Calculated properties

* Zr4TiSiSb2 [I4/mcm]: r2SCAN unscreened plasma frequency 2.35 eV, root-mean-square Fermi velocity 2.49 ×10⁵ m/s, product of electrical resistivity ρ and carrier mean free path λ 24.6 ×10⁻¹⁶ Ω m², minimum unscreened plasma frequency 1.89 eV, plasma frequency along the direction where it is highest 3.06 eV, ρλ along the most favorable axis 15.4 ×10⁻¹⁶ Ω m²
* monoclinic Cd5 O6 Zn1 [C2/m, #12]: HSE06 + spin-orbit coupling intrinsic Seebeck coefficient at 600 K with DOS scattering -789 μV/K, intrinsic Seebeck coefficient at 900 K with DOS scattering -501 μV/K
* hexagonal elpasolite Cs2NaAlF6 [R-3m]: r2SCAN modulus of elasticity in shear 21.2 GPa, Young's modulus E 54.2 GPa, Poisson ratio 0.28, density 4.37 g cm⁻³, B 41.3 GPa, elastic anisotropy index Aᵁ 0.10
* KMo3Te3 [P63/m]: r2SCAN density 6.15 g cm⁻³, energy relative to the most stable decomposition products -68 meV atom⁻¹, crystal binding energy relative to isolated atoms 4.10 eV per atom, Fermi-level density of states 0.12 per eV per atom
* triclinic As1 Fe1 H1 Li1 O5 [P-1, #2]: r2SCAN+U magnetic moment per atom 0.00 μB/atom
* monoclinic Ba2 Cu1 Fe3 Ga10 [Cm, #8]: PBEsol magnetic moment per atom 0.20 μB/atom
* rhombohedral ordered In0.2Al0.8Sb0.2As0.8 [R3m, #160], +1% biaxial strain in the (11-20) plane: PBEsol (remark: without LO-TO splitting) highest-frequency Γ mode without LO–TO splitting 365 cm⁻¹
* Na2CaVO(PO4)2 [Pnma]: r2SCAN+U root mean square displacement (RMSD) of Na along the crystallographic a axis at 298 K 0.117 Å, rms vibrational amplitude of Na in the b direction at 298 K 0.106 Å, Na c-axis RMS displacement at 298 K 0.111 Å, root mean square displacement (RMSD) of Ca along the crystallographic a axis at 298 K 0.085 Å, rms vibrational amplitude of Ca in the b direction at 298 K 0.080 Å, Ca c-axis RMS displacement at 298 K 0.093 Å
* orthorhombic Cl1 O3 Se1 Sm1 [Pnma, #62], (010) face, top layer O, then SmSeOCl, from the bulk band edges: r2SCAN (remark: 4f levels left out) surface electron affinity (EA) 2.65 eV
* cubic Mo1 Ru2 Zn1 [Fm-3m, #225]: r2SCAN near-Fermi-level density of states (DOS, window half-width ≈ 0.2 eV) 0.208 states/eV per atom, Fermi velocity averaged over the Fermi surface 4.704 10⁵ m/s, arithmetic mean of the Voigt and Reuss shear moduli 107.0 GPa, Young's modulus (Voigt–Reuss–Hill average) 282.9 GPa, C11 382.1 GPa, C12 205.1 GPa
* P63/mmc MoTe2(0001) on P21/m V2O5(001): r2SCAN+rVV10 work of separation 0.35 J/m^2, minimum interfacial distance 3.20 Å, interface dipole potential step ΔV -2.46 eV
* BiNbO5 [P31]: r2SCAN+rVV10 volume per atom 14.9 Å^3/atom
* InAsO4 [Cmcm]: r2SCAN formation energy per atom -1.59 eV per atom; vs experiment: InAsO4 (phase not stated): formation enthalpy -233.8 kcal/mol (298 K)
* α-BaV2(P2O7)2: r2SCAN+U VB effective density of states at room temperature 6.3e+20 cm^-3, spacing between the uppermost valence band and the next one of like spin 0.00 eV, depth of the opposite-spin valence-band top below the VBM 0.22 eV
* hexagonal Ba3 Co1 N3 [P63/m, #176]: r2SCAN K/G 1.87, longitudinal sound velocity 3.36 km s⁻¹, transverse acoustic velocity 1.88 km s⁻¹, average sound velocity 2.09 km s⁻¹, θ_Debye 220 K, minimum lattice thermal conductivity 0.49 W m-1 K-1
* monoclinic Na2 O4 Pt1 Zn1 [P2/m, #10]: r2SCAN formation energy per atom -1.39 eV per atom
* ikunolite (Bi4S3): PET-OMAD-S (machine-learned potential) C44 25.77 GPa, polycrystalline Poisson's ratio ν (Hill average) 0.314, polycrystalline longitudinal sound velocity 2.789 km s⁻¹, shear sound speed (polycrystalline) 1.453 km s⁻¹, Debye temperature ΘD from the average sound velocity 160.6 K
* W2Ga5 [P4/mbm], (100) surface, ending in half a plane of Ga over Ga and Ga: r2SCAN E_vac − EF 4.79 eV
* CuGa6 [Cmcm]: r2SCAN mean Bader atomic volume of copper 14.6 Å³, mean Bader atomic volume of gallium 17.5 Å³
* orthorhombic Bi2 Cs2 Mn1 S5 [Pnma, #62]: r2SCAN mean-field estimate of the ordering temperature 231 K, Curie–Weiss θ -230 K, magnon band width 24 meV, maximum spin wave speed c_max 14 km s⁻¹
* monoclinic C3 Ge3 Sc2 Ti4 [C2/c, #15]: r2SCAN unscreened plasma frequency 3.26 eV, root-mean-square Fermi velocity 4.01 ×10⁵ m/s, product of electrical resistivity ρ and carrier mean free path λ 19.7 ×10⁻¹⁶ Ω m², minimum unscreened plasma frequency 2.09 eV, plasma frequency along the direction where it is highest 3.75 eV, ρλ along the most favorable axis 15.5 ×10⁻¹⁶ Ω m²
* monoclinic Mn1 O4 Pt1 [P21/c, #14]: r2SCAN+U modulus of elasticity in shear 76 GPa, Young's modulus E 190 GPa
* orthorhombic La3 Ni2 Si7 [Cmmm, #65]: r2SCAN electric field gradient Vzz at Ni 1.40 ×10²¹ V/m², ηQ(Ni) 0.77, Ni quadrupolar coupling constant CQ (absolute value) 5.48 MHz, highest-frequency Ni NQR line 3.00 MHz
* orthorhombic B1 Ca2 F1 N2 [Pnma, #62], electron transport: r2SCAN + spin-orbit coupling Seebeck coefficient (1e+18 cm⁻³ doping, 300 K) -560 μV/K, Seebeck coefficient (1e+19 cm⁻³ doping, 300 K) -363 μV/K, Seebeck coefficient (1e+20 cm⁻³ doping, 300 K) -177 μV/K, Seebeck coefficient (1e+21 cm⁻³ doping, 300 K) -53 μV/K